DFT results

Ti4InBi intermetallic (No. 65)
functional: r²SCAN
maximum ρλ over the transport axes: 22.3 ×10⁻¹⁶ Ω m²

Y4C3 (yttrium carbide) (No. 220), Y 3d5/2 level
functional: HSE06
binding energy E_B (E_VBM = 0): 154.26 eV

AgBiCo2F8 (Cmmm)
functional: r2SCAN+U
K_0: 80 GPa

MoRu2Ni2 intermetallic (No. 107), +4.5% shear strain between [001] and [110]
functional: vdW-DF3-opt2
density of states within about 0.2 eV of the Fermi energy: 1.201 states/eV per atom

VCrAlC (R3m)
functional: r²SCAN
electron occupation of the 2p subshell per carbon atom: 3.2
occupied C 2p band center relative to the Fermi level: -4.82 eV

Ca3SbBO3 (No. 194), gap: G0W0, wavelength: 589, thickness: 500
functional: r²SCAN
calculated E_P at the smallest direct gap: 1.86 eV

BaRuCl6 (C2/c)
functional: r2SCAN+rVV10 shifted to the HSE06 gap
zero-frequency electronic refractive index: 2.05
ion-clamped dielectric constant: 4.20
optical constant n at 589 nm: 2.23
long-wavelength refractive-index anisotropy: 0.144
optical anisotropy Δn (589 nm): 0.188
photon energy at which the direct absorption coefficient reaches 1 μm⁻¹: 2.01 eV

Y5Ir2 intermetallic (No. 15), V_{Y} (q = 0), site 8f at 0.09 0.38 0.92, Y-rich
functional: r²SCAN
energy of formation with atoms fixed at their unrelaxed positions: 2.76 eV
total magnetic moment change ΔM: 0.0 Bohr magnetons